Simulation summary

PET-MAD-S 1.6 (machine-learned potential) run on ZrWN2 [No. 187] finished: conventional cell volume = 50.89 Å³, number of atoms in the cell = 4